Computed values

GaBSi4Sb2 [I-4] was studied in PBEsol, where its unit cell volume equals 337.4 Å³, its number of formula units Z equals 2 and its volume per atom equals 21.09 Å³.

CsRbK2Pt2Te4 [C2] was studied in r2SCAN, where its volume of the conventional unit cell equals 703.3 Å³ and its number of formula units Z equals 2.